alpha-cesium perrhenate (I41/amd, No. 141) by DFT-HSE06 -> theoretical band gap 5.89 eV
indium phosphide by B3LYP -> theoretical band gap 1.75 eV; vs measured: band gap 1.35 eV (sphalerite, at Γ)
tetragonal Mg2Rh (I4/mmm, No. 139) by DFT-PBEsol -> theoretical band gap 0.00 eV
Na2RuONBr5 (Pmn21) by DFT-HSE06 -> theoretical band gap 3.14 eV